{"compound": "Au3Mg", "space_group": "I4/mmm", "method": "HSE06", "conventional cell volume [Å³]": 139.2, "number of atoms in the cell": 8}
{"compound": "Sc4Pd3Ga", "space_group": "R-3m", "method": "r²SCAN", "conventional cell volume (hexagonal axes, Z = 3) [Å³]": 434.9}
{"compound": "HfZn2", "space_group": "P6/mmm", "method": "PBEsol", "conventional cell volume (3 atoms) [Å³]": 48.56, "volume per atom [Å³]": 16.19}
{"compound": "Ru4Zn2GaGe", "space_group": "P4/mmm", "method": "r²SCAN", "conventional cell volume (Z = 1) [Å³]": 107.0}
{"compound": "TaSbO5", "space_group": "P4/n", "method": "vdW-DF3-opt2", "conventional cell volume (Z = 2) [Å³]": 186.7, "volume per atom [Å³]": 13.34}
{"compound": "Sc2CrC3", "space_group": "P63/mmc", "method": "PBEsol", "conventional cell volume [Å³]": 130.9, "number of atoms in the cell": 12, "volume per atom [Å³]": 10.91}
{"compound": "TiNb2Si2C5", "space_group": "R3m", "method": "HISS", "conventional cell volume (hexagonal axes, 30 atoms) [Å³]": 367.1}
{"compound": "Si4ONH13", "space_group": "P1", "method": "r2SCAN+D4", "conventional cell volume [Å³]": 219.5, "number of formula units Z": 1}
{"compound": "FeCo4Al", "space_group": "P3m1", "method": "r2SCAN+rVV10", "conventional cell volume (Z = 1) [Å³]": 67.62, "volume per atom [Å³]": 11.27}
{"compound": "Cs2Rb2Br3I", "space_group": "Cmmm", "method": "r²SCAN", "conventional cell volume [Å³]": 765.2, "number of formula units Z": 2}
{"compound": "CsPbBr2Cl", "space_group": "P4/mmm", "method": "PBE+D3(BJ)", "conventional cell volume [Å³]": 199.6, "number of formula units Z": 1}
{"compound": "Li2RuSb2", "space_group": "Cmcm", "method": "PET-OMAD-S (machine-learned potential)", "conventional cell volume [Å³]": 415.9, "number of formula units Z": 4, "volume per atom [Å³]": 20.80}
{"compound": "Fe2VGa", "space_group": "P4/mmm", "method": "r²SCAN", "conventional cell volume (Z = 1) [Å³]": 48.20}
{"compound": "ZrTiO4", "space_group": "Pmma", "method": "r²SCAN", "conventional cell volume (12 atoms) [Å³]": 154.4}
{"compound": "CaGa2S3Se", "space_group": "P1", "method": "LDA", "conventional cell volume [Å³]": 154.4, "number of atoms in the cell": 7}
{"compound": "Zr2CoNi", "space_group": "P2_1/m", "method": "LDA", "conventional cell volume [Å³]": 123.0, "number of atoms in the cell": 8, "volume per atom [Å³]": 15.37}
{"compound": "Al3OF7", "space_group": "C2", "method": "r²SCAN", "conventional cell volume (44 atoms) [Å³]": 421.5, "volume per atom [Å³]": 9.580}
{"compound": "NaAgBr6", "space_group": "R-3", "method": "r2SCAN+SOC", "conventional cell volume (hexagonal axes, Z = 3) [Å³]": 706.8}
{"compound": "CaMgSi (calcium magnesium silicide)", "space_group": "F-43m", "method": "PBE", "conventional cell volume (12 atoms) [Å³]": 306.8}
{"compound": "Hf5Ag3", "space_group": "P4/mmm", "method": "PET-OMat-S (machine-learned potential)", "conventional cell volume (Z = 1) [Å³]": 163.8}
{"compound": "Ga3BP3Sb", "space_group": "Amm2", "method": "TM", "conventional cell volume (16 atoms) [Å³]": 311.3}
{"compound": "MoSi2", "space_group": "Fm-3m", "method": "PBEsol", "conventional cell volume [Å³]": 195.5, "number of formula units Z": 4, "volume per atom [Å³]": 16.29}
{"compound": "Ni8Rh6Zn", "space_group": "P-1", "method": "r²SCAN", "conventional cell volume [Å³]": 183.2, "number of formula units Z": 1}
{"compound": "Co2AlSi2", "space_group": "P3m1", "method": "r²SCAN", "conventional cell volume (5 atoms) [Å³]": 60.15}